{"formula": "B2SO6", "sg": "Ibam", "xc": "HSE06", "calculated band gap [eV]": 8.8}
{"formula": "CH₄", "sg": "I-43m, no. 217", "case": "at 2 GPa", "xc": "PET-OMat-S+D3(BJ) (machine-learned potential)", "minimum optical phonon frequency ω_min at the Γ point (imaginary modes negative) [1/cm]": 234.3}
{"formula": "Ti2FeCo3", "sg": "P-3m1", "xc": "r²SCAN", "unscreened plasma energy of the conduction electrons [eV]": 3.61, "smallest principal Drude plasma energy ħω_p [eV]": 3.27, "lowest plasmon frequency [eV]": 15.59, "solar absorptance αs (opaque) [%]": 47, "daylight transmission at 10 nm thickness [%]": 17, "hyperbolic bandwidth [eV]": 0.00}
{"formula": "SrIn₂Se₄", "sg": "Fddd, no. 70", "case": "(011) slab, terminated by 4 Se over In, In and 2 Sr, from the bulk band edges", "xc": "r2SCAN+rVV10", "E_vac − E_CBM [eV]": 4.2}